Simulation summary

r²SCAN predicts that the (001) face of tetragonal SmTiNi (space group #129) has a r²SCAN adsorption energy E_ads of molecularly adsorbed NH3 of -0.72 eV.